{"formula": "orthorhombic LaGaO3", "sg": "Pnma, No. 62", "case": "La vacancy (V_La)", "xc": "r²SCAN with HSE06 band edges", "number of unpaired electrons in the +3 charge state": 0.00, "number of unpaired electrons in the +1 charge state": 0.00, "number of unpaired electrons in the -2 charge state": 1, "number of unpaired electrons in the -3 charge state": 0.00}